When orthorhombic GaKGe2O6 [#20] is calculated with r²SCAN, the net magnetization is 0.00 μB per atom.
We ran r²SCAN+rVV10 on triclinic TeClF5 [#2] and found that its net magnetization is 0.00 μB per atom.
When cubic barium cadmium telluride (Ba3CdTe4) [#217] is calculated with PBE, the net magnetization is 0.00 μB per atom.
When RaBa [Fd-3m] is calculated with r²SCAN, the net magnetization is 0.00 μB per atom.
We ran r²SCAN on monoclinic potassium chromium sulfide (KCr3S5) [#12] (remark: the magnetic order is undecided) and found that its net magnetization is 0.33 μB per atom.
We ran r²SCAN+rVV10 on tetragonal Na2RbBP2 [#139] and found that its net magnetization is 0.00 μB per atom.
When orthorhombic MgIrAl2 intermetallic [#63] is calculated with PBEsol, the net magnetization is 0.00 μB per atom.
We ran r²SCAN on rhombohedral calcium magnesium nickel boride (Ca2MgNi7B2) [#166] and found that its net magnetization is 0.00 μB per atom.